| formula | symmetry | system | method | remark | result |
|---|---|---|---|---|---|
| Sn3HgSbP | P2_1/m, no. 11 | - | HSE06 | - | theoretical band-gap energy 0.00 eV |
| Hf0.111Sn0.889Se2 | P-3m1, no. 164 | random-alloy phase | r2SCAN+rVV10 | - | average nearest-neighbor distance d(Sn–Se) 2.71 angstrom; average nearest-neighbor distance d(Hf–Se) 2.69 angstrom |
| In2Pd9Sb | P4/mmm, no. 123 | - | r2SCAN | metallic, and in good metals electrons carry most of the heat | K/μ 3.45; longitudinal sound velocity 4.46 km s⁻¹; transverse wave speed c_T 2.04 km s⁻¹; Debye sound velocity v_D 2.30 km s⁻¹; Θ_D 271 K; minimum lattice thermal conductivity κ_min 0.75 W m⁻¹ K⁻¹ |
| Co9Zr2Y | R-3m, no. 166 | - | r2SCAN | - | Co–Co nearest-neighbor distance 2.39 angstrom; Zr–Co nearest-neighbor distance 2.81 angstrom; Y–Co nearest-neighbor distance 2.83 angstrom |